Computed values

| Crystal | Symmetry | Method | Result |
|---|---|---|---|
| ClI2Lu2 | C2/m | optB86b-vdW | volume of the unit cell 648.4 Å³; number of atoms in the cell 20 |
| HgMg5Se4Te2 | P3m1 | hybrid DFT (HSE06) | cell volume V (12 atoms) 350.0 Å³ |